DFT results

Within LDA, BaHfO$_6$SrV (F$\bar{4}$3m, no. 216) is found to have a net magnetization of 0.10 μ_B/atom.
Within r2SCAN+rVV10, Bi$_3$MnRh (Cmmm, no. 65) is found to have a largest local moment of 4.21 μB, a J$_s$ of 0.00 T, an unsigned degree of spin polarisation at E$_F$ of 0.00 % and an E(lowest non-FM order) − E(FM) of -25 meV per magnetic atom.
Within r²SCAN, AlIrZnZr (F$\bar{4}$3m, no. 216) is found to have a calculated energy gap of 0.12 eV.
AlLa$_2$LuO$_6$ (R$\bar{3}$, no. 148) was studied in PBEsol, where its static relative permittivity equals 33.6.
9R perovskite BaO$_3$Si ((11$\bar{2}$0) in-plane biaxial strain of +1.2%) was studied in PBEsol, where its calculated smallest valence-to-conduction band gap at the same k-point equals 3.709 eV.
amorphous magnesium-molybdenum-boron (62 at.% Mg, 6 at.% Mo and 32 at.% B) was studied in r²SCAN (remark: a learned potential made the glass), where its density ρ equals 2.360 g/cm³, its average coordination number equals 11.193, its mean bond length equals 2.823 Å and its energy of formation ΔE$_f$ equals 0.108 eV per atom.
Within r²SCAN, the (001) surface of Sr2Cu2S3 (C2/m) (ending in S over Cu, from the bulk band edges) is found to have an E$_{vac}$ − E$_{CBM}$ of 3.07 eV.
BiCaFeHfO$_6$ (R3, no. 146) was studied in PBEsol+DMFT (remark: not the ground state), where its largest long-lived d-shell local moment in the paramagnetic state equals 4.728 μB and its max. d-shell μ$_{inst}$ equals 4.753 μB.
Within r2SCAN+rVV10 shifted to the HSE06 gap, CaPu2Br6 (C2/m) is found to have a static index of refraction (electronic only) of 2.35, an ε$_{inf}$ of 5.52, a refractive index at 589 nm of 1.69, a Δn (long-wavelength limit) of 0.628, a birefringence at 589 nm of 0.631 and an optical absorption edge at 1 μm⁻¹ (direct transitions only) of 1.27 eV.
Within PET-OMat-S (machine-learned potential), Pd$_2$PtTl (P4/mmm, no. 123) is found to have an incompressibility of 145 GPa.
RbCmCl4 (P-1) was studied in r2SCAN+rVV10, where its distance to the convex hull equals 22 meV per atom, its atomization energy per atom equals 4.24 eV per atom, its density ρ equals 4.54 g/cm³, its total magnetic moment equals 0.00 μB per formula unit and its SOC-corrected formation energy equals -2.523 eV per atom.
Within r²SCAN, Au$_2$GaPd (P4/mmm, no. 123) is found to have an average Bader charge of Au of -0.32 e, an average Bader charge of Pd of -0.10 e and an average Bader charge of Ga of 0.73 e.
Within LDA, AlB2-type MgB2 (P6/mmm) is found to have a N(E) within ~0.4 eV of E$_F$ of 0.230 states/eV per atom.
Br$_5$CuPu (C2/c, no. 15) was studied in r2SCAN+U+rVV10, where its net magnetization equals 0.57 μ_B/atom.
Within r²SCAN, CaAg3Sn3 (R-3) is found to have an average Bader volume per Ca atom of 15.0 Å³, an average Bader volume per Ag atom of 21.4 Å³ and an average Bader volume per Sn atom of 28.7 Å³.
Within r²SCAN, CoLaN (P4$_2$/mmc, no. 131) is found to have a (ρλ)_max (worst transport axis) of 970 ×10⁻¹⁶ Ω m².